First-principles data

PBEsol gives monoclinic Al3Ga3N4Sb2 (Cm) a volume of the unit cell of 360.1 Å³, a number of formula units Z of 2 and a volume per atom of 15.01 Å³. r2SCAN predicts that tetragonal Bi3In5 (I4/mcm) has a unit cell volume (Z = 4) of 925.8 Å³ and a volume per atom of 28.93 Å³.